First-principles data

W2C (space group Pbcn), neutral W vacancy, W-rich by DFT (r2SCAN) => defect formation energy (no ionic relaxation) 2.13 eV, change in total magnetization 0.0 μB
Lu$_2$TiO$_5$ (space group C2/c, no. 15) by DFT (r2SCAN) => hull distance 65 meV/atom, cohesive energy (E$_{coh}$) 7.08 eV per atom, density ρ 7.91 g/cc
Mg$_4$CdS$_5$ (space group I-4m2, no. 119), Li$_{Mg}$, 4e Wyckoff site, (x, y, z) = (0, 0, 0.4) by r2SCAN with HSE06 band edges => full width at half maximum of the emission band at 300 K for electron capture at charge 0 0.53 eV
FePd$_6$Ag (space group Fm-3m, no. 225) by DFT (r2SCAN) => modulus of rigidity 54 GPa, Young's modulus of elasticity 146 GPa
Al$_2$S$_2$ICl (space group Cm, no. 8) by r2SCAN+rVV10 => cell volume per atom 27.6 A^3/atom
cerium thioborate (space group Pna2$_1$, no. 33), temperature: 600 K by DFT (r2SCAN) => 100 × F$_{cubic}$/F$_{harmonic}$ at classical thermal displacements 23, percentage contribution of four-phonon processes to the scattering of heat-carrying phonons 15, coherences' conductivity κ$_C$ as a percentage of total lattice thermal conductivity 31
Bi$_2$AsS$_2$ (space group C2/m, no. 12) by vdW-DF3-opt2 => formation enthalpy -0.27 eV per atom
Ba$_4$Ag$_2$O (space group I4/mmm, no. 139) by DFT (r2SCAN) => spectral position of the reflectivity minimum 500 nm, reflectivity at the dip 20 %
Yb2RuH6 (space group Fm-3m) by DFT (r2SCAN) => orbital-resolved DOS at E$_F$ for Yb 5d (eV⁻¹ per Yb atom) 0.011, orbital-resolved DOS at E$_F$ for Yb 4f (eV⁻¹ per Yb atom) 1.41, orbital-resolved DOS at E$_F$ for Ru 4d (eV⁻¹ per Ru atom) 0.034, orbital-resolved DOS at E$_F$ for H 1s (eV⁻¹ per H atom) 0.002
RbGeVSe$_3$ (space group P2$_1$/m, no. 11) by r2SCAN+rVV10 => nearest-neighbour Ge–Se distance 2.41 Å, nearest-neighbour V–Se distance 2.44 Å, nearest-neighbour Rb–Ge distance 3.41 Å
BeSeO4 (space group I-4) by r2SCAN+rVV10 => mean linear thermal expansion coefficient at 300 K within the full quasi-harmonic approximation (r2SCAN) 12.0 ×10⁻⁶ K⁻¹, degree of cancellation of the positive thermal expansivity contribution by negative-γ phonon modes at T = 300 K (r2SCAN meta-GGA) 0.00 %, lowest linear thermal expansion coefficient in any direction at 300 K (r2SCAN) -3.0 ×10⁻⁶ K⁻¹, r2SCAN linear thermal expansion coefficient (LTEC) along the direction of maximum expansion at 300 K 19.1 ×10⁻⁶ K⁻¹
Pt$_2$Ga$_3$ (space group P-3m1, no. 164) by DFT (r2SCAN) => % change in a per 1% change in cell volume 0.38, percentage lattice strain Δc/c at 1% volume dilatation 0.23
RbAg$_2$AsS$_4$ (space group I-42m, no. 121) by hybrid DFT (HSE06) => cell volume per atom 25.0 A^3/atom
C$_{10}$H$_{14}$ (space group P2$_1$/c, no. 14) by r2SCAN+rVV10 => m$_e$* 4.40 mₑ
SrNpTaO$_6$ (space group P-31c, no. 163) by DFT (r2SCAN) => hull distance 104 meV/atom, cohesive energy (E$_{coh}$) 6.71 eV per atom, density ρ 7.18 g/cc, formation energy per atom including spin-orbit coupling -3.252 eV per atom
MgPd$_2$PtO$_6$ (space group Cmmm, no. 65), temperature: 300 K by DFT (r2SCAN) => single-grain lattice thermal conductivity κ$_l$ (a axis, 100 nm grain) 11 W/m·K, κ$_L$ ∥ b (within one 100 nm grain) 10 W/m·K, lattice thermal conductivity κ$_L$ of an individual 100 nm crystallite along the c axis 15 W/m·K
RuSiO$_4$ (space group Pmma, no. 51) by DFT (r2SCAN) => formation enthalpy -1.91 eV per atom
Cd$_3$Zn$_3$SeTe$_5$ (space group P3m1, no. 156), [0001] axis strained by +3%, remaining dimensions unchanged by PET-MAD-S 1.6+D3(BJ) (machine-learned potential) => lowest zone-center optical phonon frequency (negative if imaginary) 21.64 1/cm
Ba$_3$SbBO$_3$ (space group P6$_3$/mmc, no. 194) by r2SCAN+rVV10 => modulus of rigidity 29 GPa, Young's modulus of elasticity 73 GPa
TiN on 4H-SiC(0001) by r2SCAN with HSE06 band edges (remark: this method failed its lab check) => Φ$_{Bn}$ 1.72 eV, Φ$_{Bp}$ 1.42 eV
Sc$_2$HfTaC$_4$ (space group P2/m, no. 10) by DFT (r2SCAN) => electronic density of states at the Fermi level N(E$_F$) 0.31 per eV per atom
MgCd$_2$Zn$_3$S$_6$ (space group P3m1, no. 156) by DFT (r2SCAN) => cell volume per atom 22.0 A^3/atom
LaTaN3 (space group P1) by DFT (r2SCAN) => electron effective mass for density of states calculations 1.5 mₑ, electron effective density of states (Nc) at 300 K 4.8e+19 cm⁻³, ΔE to next CB 0.58 eV, hole effective mass 1.5 mₑ, density of states effective mass of holes 2.6 mₑ, effective density of states in the valence band at 300 K 1e+20 cm⁻³
LaIrSi-type BaPtAs by r2SCAN+rVV10 => DOS(E$_F$) (with SOC) 0.27 per eV per atom